{"formula": "Sr4Pt2Au", "sg": "R-3m", "xc": "DFT (r2SCAN)", "intraband plasma frequency [eV]": 2.86, "root mean square (RMS) electron velocity on the Fermi surface [×10⁵ m/s]": 3.75, "product of resistivity and mean free path [×10⁻¹⁶ Ω m²]": 24.5, "plasma frequency along the direction where it is lowest [eV]": 2.83, "maximum plasma energy ħω_p [eV]": 2.91, "product of resistivity and electron mean free path along the most favourable axis [×10⁻¹⁶ Ω m²]": 22.9}
{"formula": "ScNiPd", "sg": "C2/m", "xc": "DFT (r2SCAN)", "intraband plasma frequency [eV]": 4.04, "root mean square (RMS) electron velocity on the Fermi surface [×10⁵ m/s]": 4.86, "product of resistivity and mean free path [×10⁻¹⁶ Ω m²]": 15.6, "plasma frequency along the direction where it is lowest [eV]": 3.34, "maximum plasma energy ħω_p [eV]": 4.83, "product of resistivity and electron mean free path along the most favourable axis [×10⁻¹⁶ Ω m²]": 11.1}
{"formula": "BaCa₂Rh", "sg": "Cmcm", "xc": "DFT (r2SCAN)", "intraband plasma frequency [eV]": 2.76, "root mean square (RMS) electron velocity on the Fermi surface [×10⁵ m/s]": 4.17, "product of resistivity and mean free path [×10⁻¹⁶ Ω m²]": 27.8, "plasma frequency along the direction where it is lowest [eV]": 2.58, "maximum plasma energy ħω_p [eV]": 2.86, "product of resistivity and electron mean free path along the most favourable axis [×10⁻¹⁶ Ω m²]": 26.0}
{"formula": "Sc₆BiAs₂Se₃", "sg": "C2/m", "xc": "DFT (r2SCAN)", "intraband plasma frequency [eV]": 3.27, "root mean square (RMS) electron velocity on the Fermi surface [×10⁵ m/s]": 4.53, "product of resistivity and mean free path [×10⁻¹⁶ Ω m²]": 22.0, "plasma frequency along the direction where it is lowest [eV]": 2.45, "maximum plasma energy ħω_p [eV]": 3.75, "product of resistivity and electron mean free path along the most favourable axis [×10⁻¹⁶ Ω m²]": 16.8}
{"formula": "Sc₃NiIr₂", "sg": "P-3m1", "xc": "DFT (r2SCAN)", "intraband plasma frequency [eV]": 3.08, "root mean square (RMS) electron velocity on the Fermi surface [×10⁵ m/s]": 3.59, "product of resistivity and mean free path [×10⁻¹⁶ Ω m²]": 20.5, "plasma frequency along the direction where it is lowest [eV]": 2.65, "maximum plasma energy ħω_p [eV]": 3.27, "product of resistivity and electron mean free path along the most favourable axis [×10⁻¹⁶ Ω m²]": 18.3}
{"formula": "SrPd₉Ga₃", "sg": "C2/m", "xc": "DFT (r2SCAN)", "intraband plasma frequency [eV]": 3.91, "root mean square (RMS) electron velocity on the Fermi surface [×10⁵ m/s]": 4.92, "product of resistivity and mean free path [×10⁻¹⁶ Ω m²]": 16.8, "plasma frequency along the direction where it is lowest [eV]": 3.71, "maximum plasma energy ħω_p [eV]": 4.13, "product of resistivity and electron mean free path along the most favourable axis [×10⁻¹⁶ Ω m²]": 15.4}
{"formula": "CuNbSe₂", "sg": "P2₁/m", "xc": "DFT (r2SCAN)", "intraband plasma frequency [eV]": 1.97, "root mean square (RMS) electron velocity on the Fermi surface [×10⁵ m/s]": 3.06, "product of resistivity and mean free path [×10⁻¹⁶ Ω m²]": 40.7, "plasma frequency along the direction where it is lowest [eV]": 1.44, "maximum plasma energy ħω_p [eV]": 2.45, "product of resistivity and electron mean free path along the most favourable axis [×10⁻¹⁶ Ω m²]": 26.8}
{"formula": "Ta5NbW4", "sg": "P4/mmm", "xc": "DFT (r2SCAN)", "intraband plasma frequency [eV]": 6.63, "root mean square (RMS) electron velocity on the Fermi surface [×10⁵ m/s]": 5.68, "product of resistivity and mean free path [×10⁻¹⁶ Ω m²]": 6.89, "plasma frequency along the direction where it is lowest [eV]": 4.93, "maximum plasma energy ħω_p [eV]": 7.34, "product of resistivity and electron mean free path along the most favourable axis [×10⁻¹⁶ Ω m²]": 5.59}